compound & space group & system & functional & result \\
\hline
LiNaNb$_{2}$Te$_{4}$ & P$\bar{3}$m1 & - & r2SCAN with spin–orbit coupling & r2SCAN-calculated gap including spin-orbit effects 0.58 eV \\
half-Heusler MnNiSb & - & (110) facet, 8.2-Å-thick slab & LDA & work function φ 4.4 eV \\
AgGaSe$_{4}$Zn$_{2}$ & I$\bar{4}$2m & Ag-on-Zn antisite & HSE06 & charge-state transition level (0/-1) referenced to the VBM 0.44 eV; charge-state transition level (0/-1) under the CBM 1.40 eV \\
Al$_{4}$PtRh$_{3}$ & Pmmm & - & HSE12 & lowest zone-centre optic mode frequency (negative when imaginary) 98.72 cm-1 \\
C$_{8}$H$_{10}$Mn$_{3}$N$_{8}$O$_{10}$ & P2$_{1}$/c & - & r2SCAN+rVV10 & m$_{e}$* 12.00 m_e \\
Mg$_{2}$S$_{4}$Si & I$\bar{4}$2m & - & r2SCAN & B$_{0}$ 39 GPa \\
AgS$_{4}$Zn$_{2}$ & Fd$\bar{3}$m & - & r2SCAN & calculated band gap 0.0 eV \\
Se$_{2}$Te & P$\bar{3}$m1 & - & r2SCAN+rVV10 & density of states at the Fermi level with spin-orbit coupling 0.009 per eV per atom \\